r2SCAN+rVV10 run on thallium technetium fluoride (Tl2TcF6) (#164) finished: density ρ = 7.20 g/cm^3, energy above the convex hull of competing phases = -72 meV/atom, cohesive energy = 4.20 eV atom⁻¹
Boltzmann equation in r2SCAN+rVV10, with K's mass set to 132.9 run on cesium potassium palladium selenide (CsKPd2Se4) (#20), temperature: 300, mass of: K, mass: 132.9 finished: mean relative phonon linewidth at 300 K (BTE, r2SCAN, one element's mass changed) = 9.2 %
r2SCAN run on Ba2SnSi2O8 (#100) finished: atomic volume = 15 Å3/atom
MACE-MPA-0+D3(BJ) (machine-learned potential) run on SnSSe (P-3m1), sheet, 2 layers finished: cleaving energy = 0.4 J m-2
r2SCAN run on EuSO4 (I41/a), gap: HSE06, wavelength: 589, thickness: 500 finished: computed Kane energy at the minimum direct band gap = 0.00 eV
r2SCAN run on Pr-Cu-Bi compound Pr5CuBi3 (#193) finished: density ρ = 8.56 g/cm^3, energy above the convex hull of competing phases = 26 meV/atom, density of states at the Fermi energy = 0.86 per eV per atom
SevenNet-l3i5 (machine-learned potential) run on Ba2N (R-3m), +3% biaxial strain in the (0001) plane finished: lowest zone-centre optic mode frequency (negative when imaginary) = 50.53 cm⁻¹
HSE06+D3 run on Mg3SbAs (P63mc) finished: atomic volume = 25 Å3/atom
r2SCAN+rVV10 run on EuGaCl3 (Cmcm) finished: density ρ = 4.05 g/cm^3, cohesive energy = 3.83 eV atom⁻¹
LDA run on niobium manganese phosphide (NbMn6P4) (#187) finished: net spin moment = 0.4 μB per atom
PET-OMAD-S (machine-learned potential) run on K4Cl3F (Pm-3m) finished: Debye characteristic temperature from elastic data = 251.9 K
r2SCAN+rVV10 run on lithium silver tantalum telluride (LiAg2TaTe4) (#23) finished: net spin moment = 0.0 μB per atom
GFN1-xTB (tight binding) run on ZB InP, -2.25% [001] uniaxial strain, lateral dimensions fixed finished: strain energy = 3.892 meV/atom, tension-positive uniaxial stress = -2.102 GPa
r2SCAN, averaged at 300 K run on thallium oxide (Tl2O) (#166) finished: avg. mh* = 0.33 m_0
vdW-DF-cx run on AuPd2Sn (P-6m2) (remark: doubtful: it relaxed to a cell whose proportions differ from the given one's by over 8%) finished: atomic volume = 17 Å3/atom
PBE run on M'-YTaO4, fluorine-for-oxygen substitution (4-fold site), 1/16 substitution (remark: doubtful) finished: maximum local spin moment = 0.247 Bohr magnetons
PBEsol on HSE06 bands + SOC run on CdBeSSe (#156) finished: spherically averaged electron mobility μn (300 K) = 342.4 cm²/Vs, electron mobility in the ab plane at 300 K = 295.1 cm²/Vs, electron mobility μe in the c direction at 300 K = 437.1 cm²/Vs, μp at 300 K (isotropic average) = 45.91 cm²/Vs, μh,ab (300 K) = 50.88 cm²/Vs, mobility of holes in the c direction at 300 K = 35.98 cm²/Vs
r2SCAN run on SrNi2B2C (#139) finished: density ρ = 5.72 g/cm^3, cohesive energy = 5.46 eV atom⁻¹, density of states at the Fermi energy = 0.32 per eV per atom
HSE06 run on sodium lithium selenide (Na2LiSe3) (#6), non-spin-polarized finished: computed minimum direct energy gap = 1.79 eV, density ρ = 3.29 g/cm^3
r2SCAN run on magnesium aluminum tin arsenide (MgAl2SnAs4) (#82) finished: ΔHf = -0.5 eV atom⁻¹
LDA run on ordered Sr0.75Ca0.25O (#221) finished: energy of mixing ΔE_mix (reference states: SrO and CaO, both in space group Fm-3m) = 39.10 meV/atom
revPBE run on tantalum titanium carbide (Ta3TiC4) (#123) finished: average DOS within approximately ±0.2 eV of the Fermi level = 0.325 states/eV per atom
r2SCAN run on PbGeF6 (R-3) finished: density ρ = 6.50 g/cm^3, energy above the convex hull of competing phases = -79 meV/atom, cohesive energy = 4.18 eV atom⁻¹
r2SCAN run on NaTlO (P3m1) finished: density ρ = 7.24 g/cm^3, energy above the convex hull of competing phases = -33 meV/atom, cohesive energy = 3.09 eV atom⁻¹
r2SCAN+rVV10 run on ordered Na0.5Li0.5In (#123) finished: density ρ = 4.69 g/cm^3, energy above the convex hull of competing phases = 105 meV/atom, cohesive energy = 2.21 eV atom⁻¹, density of states at the Fermi energy = 0.41 per eV per atom
r2SCAN+rVV10 run on BaGa2Ge2 (I4/mmm) finished: net spin moment = 0.0 μB per atom
PBEsol run on Pt-Cu compound Pt2Cu3 (#164) finished: a = 4.123 Å, lattice constant c = 5.025 Å, density ρ = 13.03 g/cm^3, average distance from each atom to its closest neighbor = 2.463 Å
r2SCAN run on lanthanum cobalt carbide (LaCoC2) (#9) finished: computed electronic band gap = 0.0 eV
G0W0 from r2SCAN, before the exciton run on Cs2(NO3)F (Cm) finished: computed Eg (G0W0, no excitonic correction) = 7.90 eV
PBEsol run on zinc oxide (ZnO) (#216) finished: B0 = 147 GPa [experiment: ZnO (zincite, P63mc): bulk modulus = 143.5 GPa (single crystal, 298 K, adiabatic)]
r2SCAN run on LaAu3TlIn3 (Pmm2) finished: computed electronic band gap = 0.0 eV
rVV10 run on SbBN2 (#51) finished: density ρ = 4.938 g/cm^3, average distance from each atom to its closest neighbor = 1.624 Å, a = 6.369 Å, b = 2.834 Å, lattice constant c = 5.985 Å, average distance from the Sb site to its 3 nearest neighbors = 2.186 Å